Within r²SCAN, Sr5Rh2Ag2 (Cmce) is found to have a plasma energy ħω_p of 1.84 eV, an RMS Fermi velocity of 2.78 ×10⁵ m/s, a ρλ of 42.9 ×10⁻¹⁶ Ω m², a lowest free-carrier plasma energy of 1.71 eV, a maximum plasma frequency of 1.96 eV and a figure of merit ρλ along the optimal transport axis of 38.1 ×10⁻¹⁶ Ω m².
La2RhGa4Sn2 (I4/mmm) was studied in r²SCAN, where its plasma energy ħω_p equals 4.00 eV, its RMS Fermi velocity equals 5.75 ×10⁵ m/s, its ρλ equals 18.5 ×10⁻¹⁶ Ω m², its lowest free-carrier plasma energy equals 3.77 eV, its maximum plasma frequency equals 4.10 eV and its figure of merit ρλ along the optimal transport axis equals 17.6 ×10⁻¹⁶ Ω m².
NbMnNi6 (P4/mmm) was studied in r²SCAN, where its plasma energy ħω_p equals 3.13 eV, its RMS Fermi velocity equals 2.86 ×10⁵ m/s, its ρλ equals 18.9 ×10⁻¹⁶ Ω m², its lowest free-carrier plasma energy equals 2.44 eV, its maximum plasma frequency equals 3.42 eV and its figure of merit ρλ along the optimal transport axis equals 16.6 ×10⁻¹⁶ Ω m².
Within r²SCAN, Mg6Ir11B6 (Pmmm) is found to have a plasma energy ħω_p of 3.42 eV, an RMS Fermi velocity of 5.90 ×10⁵ m/s, a ρλ of 26.5 ×10⁻¹⁶ Ω m², a lowest free-carrier plasma energy of 2.53 eV, a maximum plasma frequency of 4.02 eV and a figure of merit ρλ along the optimal transport axis of 20.8 ×10⁻¹⁶ Ω m².
NbZnGa2 (I-4m2) was studied in r²SCAN, where its plasma energy ħω_p equals 4.41 eV, its RMS Fermi velocity equals 6.17 ×10⁵ m/s, its ρλ equals 16.1 ×10⁻¹⁶ Ω m², its lowest free-carrier plasma energy equals 4.32 eV, its maximum plasma frequency equals 4.59 eV and its figure of merit ρλ along the optimal transport axis equals 15.2 ×10⁻¹⁶ Ω m².
Within r²SCAN, Hf2PdH2 (I4/mmm) is found to have a plasma energy ħω_p of 5.02 eV, an RMS Fermi velocity of 4.10 ×10⁵ m/s, a ρλ of 8.79 ×10⁻¹⁶ Ω m², a lowest free-carrier plasma energy of 4.98 eV, a maximum plasma frequency of 5.03 eV and a figure of merit ρλ along the optimal transport axis of 8.69 ×10⁻¹⁶ Ω m².
Hf2NiAl3 (P63/mmc) was studied in r²SCAN, where its plasma energy ħω_p equals 3.13 eV, its RMS Fermi velocity equals 3.00 ×10⁵ m/s, its ρλ equals 16.6 ×10⁻¹⁶ Ω m², its lowest free-carrier plasma energy equals 2.52 eV, its maximum plasma frequency equals 4.09 eV and its figure of merit ρλ along the optimal transport axis equals 10.1 ×10⁻¹⁶ Ω m².
Within r²SCAN, Ni3Pt2 (I4/mmm) is found to have a plasma energy ħω_p of 6.54 eV, an RMS Fermi velocity of 4.43 ×10⁵ m/s, a ρλ of 6.57 ×10⁻¹⁶ Ω m², a lowest free-carrier plasma energy of 5.74 eV, a maximum plasma frequency of 6.91 eV and a figure of merit ρλ along the optimal transport axis of 5.90 ×10⁻¹⁶ Ω m².
Within r²SCAN, Y3Ag4Al4 (Immm) is found to have a plasma energy ħω_p of 3.95 eV, an RMS Fermi velocity of 5.07 ×10⁵ m/s, a ρλ of 17.6 ×10⁻¹⁶ Ω m², a lowest free-carrier plasma energy of 2.49 eV, a maximum plasma frequency of 5.29 eV and a figure of merit ρλ along the optimal transport axis of 10.6 ×10⁻¹⁶ Ω m².
Zr2Cu2Al (Cmmm) was studied in r²SCAN, where its plasma energy ħω_p equals 4.09 eV, its RMS Fermi velocity equals 3.91 ×10⁵ m/s, its ρλ equals 12.2 ×10⁻¹⁶ Ω m², its lowest free-carrier plasma energy equals 3.49 eV, its maximum plasma frequency equals 4.92 eV and its figure of merit ρλ along the optimal transport axis equals 8.50 ×10⁻¹⁶ Ω m².
SrGa3Sn (Imm2) was studied in r²SCAN, where its plasma energy ħω_p equals 5.53 eV, its RMS Fermi velocity equals 10.9 ×10⁵ m/s, its ρλ equals 19.4 ×10⁻¹⁶ Ω m², its lowest free-carrier plasma energy equals 2.08 eV, its maximum plasma frequency equals 7.63 eV and its figure of merit ρλ along the optimal transport axis equals 11.1 ×10⁻¹⁶ Ω m².
Within r²SCAN, Ca3LaAu2 (Pmc21) is found to have a plasma energy ħω_p of 1.95 eV, an RMS Fermi velocity of 2.62 ×10⁵ m/s, a ρλ of 37.2 ×10⁻¹⁶ Ω m², a lowest free-carrier plasma energy of 1.42 eV, a maximum plasma frequency of 2.56 eV and a figure of merit ρλ along the optimal transport axis of 24.6 ×10⁻¹⁶ Ω m².